Sc$_4$Hf$_3$Os$_5$ (space group P4/mmm, tetragonal) by a learned potential, quasi-harmonic to first order, at constant pressure, on a structure that the potential relaxed and DFT didn't => heat capacity at constant pressure at 300 K by a learned potential 283 J/(mol K)
Li$_2$CrO$_3$ (space group C2/c, monoclinic) by harmonic phonons (r²SCAN+U, with PBEsol+U's Born charges) => vibrational entropy at 298 K (r2SCAN+U) 87.0 J/(mol K), lowest phonon frequency at cell-doubling wave vectors (r2SCAN+U, negative if imaginary) 90 cm-1, r2SCAN+U top-to-bottom frequency ratio of the first phonon gap (1 if gapless) 1.09, r2SCAN+U maximum zone-center phonon frequency without the nonanalytic correction 808 cm-1, lowest phonon frequency ω$_{min}$ in r2SCAN+U (negative if imaginary, otherwise set to 0) 0 cm-1, r2SCAN+U frequency of the lowest zone-center optical mode (imaginary reported as negative) 188 cm-1
Lu$_3$PbC (space group Pm$\bar{3}$m, cubic) by GGA-PBEsol => lowest Γ-point phonon frequency excluding acoustic modes (imaginary reported as negative) 87.10 cm-1, directionally averaged linear coefficient of thermal expansion (CTE) at 300 K 9.158 ×10⁻⁶ K⁻¹, macroscopic Grüneisen parameter at 300 K 1.375, isobaric heat capacity C$_p$ at T = 300 K 116.90 J/(mol K), S(298.15 K) 191.60 J/(mol K)
MgGeSe$_3$ (space group R$\bar{3}$, rhombohedral) by GGA-PBEsol => lowest Γ-point phonon frequency excluding acoustic modes (imaginary reported as negative) 67.71 cm-1, directionally averaged linear coefficient of thermal expansion (CTE) at 300 K 12.81 ×10⁻⁶ K⁻¹, macroscopic Grüneisen parameter at 300 K 1.328, isobaric heat capacity C$_p$ at T = 300 K 120.45 J/(mol K), S(298.15 K) 179.25 J/(mol K)
B1 lead telluride (PbTe) by GGA-PBEsol => directionally averaged linear coefficient of thermal expansion (CTE) at 300 K 18.20 ×10⁻⁶ K⁻¹, macroscopic Grüneisen parameter at 300 K 1.999, isobaric heat capacity C$_p$ at T = 300 K 50.98 J/(mol K), S(298.15 K) 108.56 J/(mol K) [measured: linear thermal expansion coefficient = 19.8 10⁻⁶/K (cubic, 300 K), Grüneisen parameter = 2 (approximate value), heat capacity = 50.5 J/(mol K) (298 K), standard entropy = 27.6 cal/(mol K) (single crystal, 298 K)]
CuZn$_3$ (space group Pnma, orthorhombic) by a learned potential, quasi-harmonic to first order, at constant pressure, on a structure that the potential relaxed and DFT didn't => heat capacity at constant pressure at 300 K by a learned potential 100.0 J/(mol K)
Bi$_4$Re$_2$O$_{13}$ (space group Pc, monoclinic) by a learned potential, harmonic, at constant volume, on a structure that the potential relaxed and DFT didn't => harmonic heat capacity at 298 K by a learned potential 369 J/(mol K)
filled skutterudite CaOs4Sb12 (space group Im-3), element: Ca by PBEsol, harmonic, at constant volume => harmonic lattice specific heat at 298 K computed with the PBEsol functional 410 J/(mol K)